First-principles data

We ran r²SCAN on Co2RuInN in P4/mmm and found that its E_f is 0.0 eV atom⁻¹.
We ran r²SCAN+rVV10 on Ag2 Cs2 Ga1 Rb1 S4 in P2_1/c and found that its E_f is -1.0 eV atom⁻¹.
We ran r²SCAN+rVV10 on Ra3TiS5 in I4/mcm and found that its E_f is -2.2 eV atom⁻¹.
When La4Ni2Hg3 in P2/m is calculated with r²SCAN, the E_f is -0.5 eV atom⁻¹.
When Pt2 S6 Ta9 in P-62m is calculated with r²SCAN, the E_f is -0.9 eV atom⁻¹.
When Mn1 Rh1 V6 in Amm2 is calculated with r²SCAN, the E_f is -0.2 eV atom⁻¹.
We ran GGA-PBEsol on Mn1 Pd6 Zr1 in P4/mmm and found that its E_f is -0.5 eV atom⁻¹.
We ran r²SCAN on Cu3 Hf1 O4 in C2/m and found that its E_f is -1.7 eV atom⁻¹.